First-principles data

formula & symmetry & theory & E above hull [meV atom⁻¹] & E_coh per atom [eV per atom] & mass per unit volume [g/cm^3] & SOC-corrected formation energy [eV per atom] \\
\hline
HgTe4Zn3 & Pmn2_1, #31 & r2SCAN+rVV10 & 9 & 2.41 & 6.36 & -0.430 \\